Computed values

r2SCAN gives ScRh5Al4 (space group P4/mmm) a convex hull distance ΔE_hull of 36 meV atom⁻¹, an E_coh per atom of 5.69 eV per atom, a Fermi-level density of states of 0.28 per eV per atom, a band value of the electronic specific heat coefficient of 6.5 mJ/(mol K²) and a volumetric mass density of 8.00 g/cc.

r2SCAN+rVV10 gives CsYbGaTe3 (space group Cmcm) a convex hull distance ΔE_hull of 28 meV atom⁻¹, an E_coh per atom of 3.44 eV per atom, a Fermi-level density of states of 0.70 per eV per atom, a band value of the electronic specific heat coefficient of 9.90 mJ/(mol K²), a volumetric mass density of 5.71 g/cc and a formation enthalpy with spin-orbit coupling of -1.176 eV per atom.

r2SCAN gives Ca2Ni4Sn3Ge (space group P-4m2) a convex hull distance ΔE_hull of 54 meV atom⁻¹, an E_coh per atom of 4.04 eV per atom, a Fermi-level density of states of 0.54 per eV per atom, a band value of the electronic specific heat coefficient of 12.6 mJ/(mol K²), a volumetric mass density of 6.55 g/cc and a formation enthalpy with spin-orbit coupling of -0.397 eV per atom.

r2SCAN gives Y2Fe3Ge4 (space group Cmce) a convex hull distance ΔE_hull of 117 meV atom⁻¹, an E_coh per atom of 4.59 eV per atom, a Fermi-level density of states of 0.47 per eV per atom, a band value of the electronic specific heat coefficient of 9.99 mJ/(mol K²) and a volumetric mass density of 6.91 g/cc.

r2SCAN predicts that Dy5Ga3 (space group I4/mcm) has a convex hull distance ΔE_hull of 13 meV atom⁻¹, a Fermi-level density of states of 0.72 per eV per atom, a band value of the electronic specific heat coefficient of 13.52 mJ/(mol K²), a volumetric mass density of 8.35 g/cc and a total magnetization excluding 4f moments of 0.65 μB per formula unit.

r2SCAN predicts that Lu3Ni6Si2 (space group Im-3m) has a convex hull distance ΔE_hull of 0.0 meV atom⁻¹, an E_coh per atom of 5.25 eV per atom, a Fermi-level density of states of 0.27 per eV per atom, a band value of the electronic specific heat coefficient of 7.0 mJ/(mol K²) and a volumetric mass density of 9.78 g/cc.

r2SCAN predicts that MgInAl2 (space group P4mm) has a convex hull distance ΔE_hull of 119 meV atom⁻¹, an E_coh per atom of 2.77 eV per atom, a Fermi-level density of states of 0.39 per eV per atom, a band value of the electronic specific heat coefficient of 3.64 mJ/(mol K²) and a volumetric mass density of 4.09 g/cc.

r2SCAN predicts that Am4Ti4O9S4 (space group Cm) has a convex hull distance ΔE_hull of 32 meV atom⁻¹, an E_coh per atom of 6.02 eV per atom, a Fermi-level density of states of 0.62 per eV per atom, a band value of the electronic specific heat coefficient of 30.9 mJ/(mol K²), a volumetric mass density of 7.65 g/cc and a formation enthalpy with spin-orbit coupling of -2.927 eV per atom.

r2SCAN predicts that Na3Sc2ZrO6 (space group C2/m) has a convex hull distance ΔE_hull of 73 meV atom⁻¹, an E_coh per atom of 5.78 eV per atom, a Fermi-level density of states of 0.33 per eV per atom, a band value of the electronic specific heat coefficient of 9.5 mJ/(mol K²) and a volumetric mass density of 4.04 g/cc.

r2SCAN predicts that VFeB (space group Pmma) has a convex hull distance ΔE_hull of 115 meV atom⁻¹, an E_coh per atom of 5.67 eV per atom, a Fermi-level density of states of 0.55 per eV per atom, a band value of the electronic specific heat coefficient of 3.90 mJ/(mol K²) and a volumetric mass density of 6.86 g/cc.

r2SCAN gives Pa2Ru6P (space group Fm-3m) a convex hull distance ΔE_hull of 0.0 meV atom⁻¹, an E_coh per atom of 6.60 eV per atom, a Fermi-level density of states of 0.48 per eV per atom, a band value of the electronic specific heat coefficient of 10.17 mJ/(mol K²), a volumetric mass density of 12.54 g/cc and a formation enthalpy with spin-orbit coupling of -0.634 eV per atom.

r2SCAN predicts that CaAg3Zn8 (space group P3m1) has a convex hull distance ΔE_hull of 72 meV atom⁻¹, an E_coh per atom of 1.98 eV per atom, a Fermi-level density of states of 0.24 per eV per atom, a band value of the electronic specific heat coefficient of 6.8 mJ/(mol K²) and a volumetric mass density of 7.63 g/cc.

r2SCAN gives Ti6ZnAl (space group P4/mmm) a convex hull distance ΔE_hull of 20 meV atom⁻¹, an E_coh per atom of 4.34 eV per atom, a Fermi-level density of states of 0.87 per eV per atom, a band value of the electronic specific heat coefficient of 16.48 mJ/(mol K²) and a volumetric mass density of 4.81 g/cc.

r2SCAN predicts that TmAu4 (space group I4/m) (remark: 4f levels left out) has a convex hull distance ΔE_hull of 0.0 meV atom⁻¹, a Fermi-level density of states of 0.28 per eV per atom, a band value of the electronic specific heat coefficient of 3.25 mJ/(mol K²), a volumetric mass density of 17.06 g/cc and a formation enthalpy with spin-orbit coupling of -0.655 eV per atom.

r2SCAN gives SrSc2Pd3 (space group P4/mmm) a convex hull distance ΔE_hull of 22 meV atom⁻¹, an E_coh per atom of 4.48 eV per atom, a Fermi-level density of states of 0.60 per eV per atom, a band value of the electronic specific heat coefficient of 8.52 mJ/(mol K²) and a volumetric mass density of 6.81 g/cc.

r2SCAN predicts that V4FeRu (space group P4/mmm) has a convex hull distance ΔE_hull of 36 meV atom⁻¹, an E_coh per atom of 5.18 eV per atom, a Fermi-level density of states of 0.72 per eV per atom, a band value of the electronic specific heat coefficient of 10.20 mJ/(mol K²) and a volumetric mass density of 7.67 g/cc.

r2SCAN predicts that Fe4Pt5 (space group I4/mmm) has a convex hull distance ΔE_hull of 82 meV atom⁻¹, an E_coh per atom of 5.48 eV per atom, a Fermi-level density of states of 0.77 per eV per atom, a band value of the electronic specific heat coefficient of 16.38 mJ/(mol K²), a volumetric mass density of 15.57 g/cc and a formation enthalpy with spin-orbit coupling of -0.234 eV per atom.

r2SCAN predicts that Sc3RhAg2 (space group Cmmm) has a convex hull distance ΔE_hull of 16 meV atom⁻¹, an E_coh per atom of 4.40 eV per atom, a Fermi-level density of states of 0.66 per eV per atom, a band value of the electronic specific heat coefficient of 9.30 mJ/(mol K²) and a volumetric mass density of 6.69 g/cc.

r2SCAN gives Mo2ZnC (space group R3m) a convex hull distance ΔE_hull of 97 meV atom⁻¹, an E_coh per atom of 5.11 eV per atom, a Fermi-level density of states of 0.60 per eV per atom, a band value of the electronic specific heat coefficient of 5.64 mJ/(mol K²) and a volumetric mass density of 8.54 g/cc.

r2SCAN+rVV10 gives In3Bi2 (space group C2/c) a convex hull distance ΔE_hull of 69 meV atom⁻¹, an E_coh per atom of 2.57 eV per atom, a Fermi-level density of states of 0.38 per eV per atom, a band value of the electronic specific heat coefficient of 4.45 mJ/(mol K²), a volumetric mass density of 8.26 g/cc and a formation enthalpy with spin-orbit coupling of 0.039 eV per atom.

r2SCAN+U gives Sr3Mn2ScO9 (space group P-3m1) a convex hull distance ΔE_hull of 17 meV atom⁻¹, a Fermi-level density of states of 0.23 per eV per atom, a band value of the electronic specific heat coefficient of 8.2 mJ/(mol K²) and a volumetric mass density of 5.26 g/cc.

r2SCAN gives YAuAl3 (space group Pnma) a convex hull distance ΔE_hull of 98 meV atom⁻¹, an E_coh per atom of 4.22 eV per atom, a Fermi-level density of states of 0.28 per eV per atom, a band value of the electronic specific heat coefficient of 3.30 mJ/(mol K²), a volumetric mass density of 6.30 g/cc and a formation enthalpy with spin-orbit coupling of -0.574 eV per atom.

r2SCAN gives Ca2Ag3ZnSn4 (space group P-4m2) a convex hull distance ΔE_hull of 43 meV atom⁻¹, an E_coh per atom of 3.03 eV per atom, a Fermi-level density of states of 0.30 per eV per atom, a band value of the electronic specific heat coefficient of 7.0 mJ/(mol K²), a volumetric mass density of 6.55 g/cc and a formation enthalpy with spin-orbit coupling of -0.307 eV per atom.

r2SCAN predicts that ScRu2 (space group Fd-3m) has a convex hull distance ΔE_hull of 45 meV atom⁻¹, an E_coh per atom of 5.90 eV per atom, a Fermi-level density of states of 0.80 per eV per atom, a band value of the electronic specific heat coefficient of 5.64 mJ/(mol K²) and a volumetric mass density of 8.46 g/cc.

r2SCAN gives YTi2Zn9 (space group R-3m) a convex hull distance ΔE_hull of 12 meV atom⁻¹, an E_coh per atom of 2.53 eV per atom, a Fermi-level density of states of 0.33 per eV per atom, a band value of the electronic specific heat coefficient of 9.4 mJ/(mol K²) and a volumetric mass density of 6.86 g/cc.

r2SCAN+rVV10 predicts that Cs2Sc7CCl18 (space group R-3) has a convex hull distance ΔE_hull of 0.0 meV atom⁻¹, an E_coh per atom of 4.64 eV per atom, a Fermi-level density of states of 0.40 per eV per atom, a band value of the electronic specific heat coefficient of 26.3 mJ/(mol K²) and a volumetric mass density of 3.02 g/cc.

r2SCAN predicts that Sc4Pd2CuZn (space group R-3m) has a convex hull distance ΔE_hull of 11 meV atom⁻¹, an E_coh per atom of 4.33 eV per atom, a Fermi-level density of states of 0.61 per eV per atom, a band value of the electronic specific heat coefficient of 11.52 mJ/(mol K²) and a volumetric mass density of 6.08 g/cc.

r2SCAN+rVV10 predicts that Co5IrTe12 (space group C2/m) has a convex hull distance ΔE_hull of 45 meV atom⁻¹, an E_coh per atom of 3.65 eV per atom, a Fermi-level density of states of 0.45 per eV per atom, a band value of the electronic specific heat coefficient of 19.1 mJ/(mol K²), a volumetric mass density of 7.95 g/cc and a formation enthalpy with spin-orbit coupling of -0.170 eV per atom.

r2SCAN predicts that Y2NiRh (space group Fm-3m) has a convex hull distance ΔE_hull of 36 meV atom⁻¹, an E_coh per atom of 5.17 eV per atom, a Fermi-level density of states of 0.53 per eV per atom, a band value of the electronic specific heat coefficient of 5.00 mJ/(mol K²) and a volumetric mass density of 7.19 g/cc.

r2SCAN predicts that W3Ga (space group Pm-3n) has a convex hull distance ΔE_hull of 71 meV atom⁻¹, an E_coh per atom of 6.64 eV per atom, a Fermi-level density of states of 0.36 per eV per atom, a band value of the electronic specific heat coefficient of 3.44 mJ/(mol K²), a volumetric mass density of 16.85 g/cc and a formation enthalpy with spin-orbit coupling of 0.061 eV per atom.

r2SCAN gives Nb6MnRu (space group I4/mmm) a convex hull distance ΔE_hull of 55 meV atom⁻¹, an E_coh per atom of 6.10 eV per atom, a Fermi-level density of states of 0.65 per eV per atom, a band value of the electronic specific heat coefficient of 12.24 mJ/(mol K²) and a volumetric mass density of 8.81 g/cc.

r2SCAN predicts that Co4Ir3 (space group P-1) has a convex hull distance ΔE_hull of 78 meV atom⁻¹, an E_coh per atom of 5.68 eV per atom, a Fermi-level density of states of 0.93 per eV per atom, a band value of the electronic specific heat coefficient of 15.26 mJ/(mol K²), a volumetric mass density of 15.17 g/cc and a formation enthalpy with spin-orbit coupling of 0.074 eV per atom.